Computed values

AgNb2O6 (silver niobium oxide) (P2_1/c) by r2SCAN and HSE06 → electronic dielectric constant 6.59, ionic contribution to the dielectric constant 30.2, index of refraction 2.57, birefringence δ 0.334, R (below Eg) 0.193, electronic polarizability 17.4 Å³ per formula unit
Al2CdSiN4 (Cmc2_1) by r2SCAN+rVV10 → shear modulus μ 105 GPa, Young's modulus 267 GPa
TlMg2SbN4 (Pmn2_1), on the lattice of Mg2InSbN4 by GW (G₀W₀@PBEsol) → calculated bandgap 1.51 eV
Si2Sb2Te (P2_1/c) by r2SCAN+rVV10 → net magnetization 0.00 Bohr magnetons per atom
Pt5In2S6 (platinum indium sulfide) (P2_1/c) by DFT (r2SCAN) → shear modulus μ 22.3 GPa, Young's modulus 60.4 GPa, Poisson's ratio σ 0.36, density ρ 8.64 g cm⁻³, bulk modulus B 68.4 GPa, elastic anisotropy (universal index) 1.9
SnZrBr6 (tin zirconium bromide) (C2/m) by TASK (remark: doubtful) → harmonic average of the effective mass of holes over crystal directions 0.459 m_e
δ-Al3Pd2, Tl substitutional on Al (Tl_Al) (11-fold site), 1 in 27 by HSEsol → electronic DOS in a window of about ±0.4 eV centered on the Fermi energy 0.205 states/eV per atom
Mg-Ir-Sn compound Mg2Ir3Sn (P-3m1) by DFT (r2SCAN) → interband imaginary permittivity ε″ at 0.5 eV 40, interband imaginary permittivity ε″ at 0.75 eV 16, interband imaginary permittivity ε″ at 1 eV 11, interband imaginary permittivity ε″ at 1.25 eV 14, interband imaginary permittivity ε″ at 1.5 eV 17, interband imaginary permittivity ε″ at 2 eV 17
tantalum(IV) sulfide (TaS2) (Ama2) by r2SCAN+rVV10 → sliding energy barrier 0.26 meV Å⁻², sliding energy barrier (higher value if there are two interlayer gaps) 0.26 meV Å⁻²
Cr-Rh compound Cr5Rh (Cmmm) by DFT (r2SCAN) → unscreened Drude ħω_p 3.49 eV, lowest of the three principal unscreened plasma energies 3.08 eV, lowest plasmon energy 9.72 eV, solar absorptance of an opaque sample 44 %, T_lum (film thickness 10 nm) 21 %, width of the hyperbolic region 0.00 eV
3R-molybdenum(IV) sulfide, +2.4% shear strain between [1-100] and [0001] by GFN1-xTB (tight binding) (remark: doubtful: it relaxed to a cell whose proportions differ from the given one's by over 8%) → lowest zone-center optical phonon frequency (negative if imaginary) 239.8 cm-1
Na2ZrSe3 (sodium zirconium selenide) (C2/m) by DFT (r2SCAN) → mean on-site interatomic force constant (IFC) for Na 33 N/m, mean on-site interatomic force constant (IFC) for Zr 129 N/m, mean on-site interatomic force constant (IFC) for Se 95 N/m
Na3CaFe2P3O12 (R-3c) by r2SCAN+U → wavenumber of the softest optical phonon -344 cm-1
IrO2F (Cc) by DFT (r2SCAN) → calculated bandgap 0.00 eV
BaLu2O4 (barium lutetium oxide) (Pnma) by DFT (r2SCAN) → electric field gradient Vzz at Ba -12.2 ×10²¹ V/m², electric field gradient asymmetry η at the barium nucleus 0.56, magnitude of e²qQ/h at the Ba site 69.4 MHz, highest-frequency Ba NQR line 36.5 MHz
BiRu2O7 (I212121) by DFT (r2SCAN) → mean atoms-in-molecules (AIM) charge on Bi 2.24 e, mean atoms-in-molecules (AIM) charge on Ru 2.16 e, mean atoms-in-molecules (AIM) charge on O -0.94 e
gallium(III) arsenide (GaAs), As–S defect pair (As_Ga–S_As) by hybrid DFT (HSE06) (remark: shallow levels aren't counted) → most favorable charge state for all EF from VBM to CBM 1 e
rock-salt YSb (Fm-3m), (110) surface, ending in YSb over YSb by r2SCAN+rVV10 → outward shift δz of outer Y atoms with respect to mid-slab -0.21 Å, outward shift δz of outer Sb atoms with respect to mid-slab 0.17 Å
Y6ZnSi2 (yttrium zinc silicide) (Immm) by DFT (r2SCAN) → C11 107 GPa, C12 35.8 GPa, C13 37.3 GPa, C22 115 GPa, C23 31.8 GPa, C33 112 GPa
BaAs2 (barium arsenide) (Pc), vacant As site (Va_As), site 2a at 0.11 0.49 0.24, in the growth that favours it most by r2SCAN+rVV10 with HSE06 band edges → formation energy with the Fermi level at midgap 0.50 eV
strontium metaphosphate (SrP2O6) (C2/m) by DFT (r2SCAN) (remark: doubtful: two programs disagree under PBEsol) → lowest zone-center optical phonon frequency (negative if imaginary) -225.3 cm-1
Pt-Au compound PtAu2 (I4/mmm) by DFT (r2SCAN) → Pt 5d partial density of states at the Fermi level per eV per Pt atom 0.54, Au 5d partial density of states at the Fermi level per eV per Au atom 0.13
Mg-Ni-Zn compound MgNiZn11 (C2/m) by DFT (r2SCAN) → electric field gradient Vzz at Mg -0.40 ×10²¹ V/m², electric field gradient asymmetry η at the magnesium nucleus 0.63, magnitude of e²qQ/h at the Mg site 1.93 MHz, highest-frequency Mg NQR line 0.542 MHz, electric field gradient Vzz at Ni 0.64 ×10²¹ V/m², electric field gradient asymmetry η at the nickel nucleus 0.89
Y2RuZnC (yttrium ruthenium zinc carbide) (P4/mmm), -2% biaxial strain in the (100) plane by hybrid DFT (HSE06) → mean atomic volume 18.2 A^3/atom